Formula  Space group  Case  Functional  Remark  Result
BeCd3O4  No. 31  -  r2SCAN  -  vibrational entropy (50 K) 25.6 J/(mol K); vibrational entropy (100 K) 64.8 J/(mol K); vibrational entropy (200 K) 132.0 J/(mol K); vibrational entropy (298 K) 188.0 J/(mol K); vibrational entropy (600 K) 308.8 J/(mol K); vibrational entropy (1000 K) 406.4 J/(mol K)
AlCuPtTi  No. 216  -  PBEsol+DMFT  -  electronic heat capacity coefficient γ 4.100 mJ/(mol K²)
Li7NbO6  P1  element: Li  harmonic phonons in HSE06 (as a correction to r2SCAN's)  -  ratio of the lowest phonon gap's upper edge to its lower (1 if there is no gap) by HSE06 1.01; zero-point energy by HSE06 76.8 meV per atom; vibrational entropy at 298 K by HSE06 204 J/(mol K); harmonic heat capacity at 298 K by HSE06 249 J/(mol K); mean frequency of Li's vibrations by HSE06 431 cm⁻¹; mean force constant of Li by HSE06 86.8 N/m
Ti3NiEu4O12  No. 2  -  r2SCAN+U  -  energy above hull 0.0 meV/atom; states at Fermi level 1.01 per eV per atom; unenhanced Sommerfeld coefficient 47.8 mJ/(mol K²); density 7.08 g/cm³
amorphous Se94Sn6  -  -  r2SCAN+rVV10  a learned potential made the glass  vibrational entropy at 300 K 5.40 k_B per atom; zero-point energy 23.9 meV/atom
ordered Zr0.5Ti2.5O4  No. 65  -  PBEsol+DMFT  -  electronic heat capacity coefficient γ 6.706 mJ/(mol K²)
CrMo2VN4 (11-20)  No. 187  4.1 Å thick film  PBEsol+DMFT  -  electronic heat capacity coefficient γ 22.192 mJ/(mol K²)
ZnY4S3  No. 139  -  r2SCAN  -  energy above hull 11 meV/atom; cohesive energy 5.15 eV/atom; states at Fermi level 0.31 per eV per atom; unenhanced Sommerfeld coefficient 5.76 mJ/(mol K²); density 4.86 g/cm³
GaIn2Ca  No. 139  -  r2SCAN  -  energy above hull 117 meV/atom; cohesive energy 2.78 eV/atom; states at Fermi level 0.47 per eV per atom; unenhanced Sommerfeld coefficient 4.40 mJ/(mol K²); density 5.84 g/cm³
NbMn2Se6  No. 12  -  r2SCAN+rVV10  -  energy above hull 43 meV/atom; cohesive energy 4.07 eV/atom; states at Fermi level 0.34 per eV per atom; unenhanced Sommerfeld coefficient 7.20 mJ/(mol K²); density 5.72 g/cm³
CH3KO4S  P21/c  -  r2SCAN+rVV10  -  vibrational entropy (50 K) 20 J/(mol K); vibrational entropy (100 K) 59 J/(mol K); vibrational entropy (200 K) 121 J/(mol K); vibrational entropy (298 K) 169 J/(mol K); vibrational entropy (600 K) 277 J/(mol K); vibrational entropy (1000 K) 377 J/(mol K)
Ni2In-type FeMnGe  -  -  r2SCAN  -  energy above hull 84 meV/atom; cohesive energy 4.00 eV/atom; states at Fermi level 0.49 per eV per atom; unenhanced Sommerfeld coefficient 3.45 mJ/(mol K²); density 7.71 g/cm³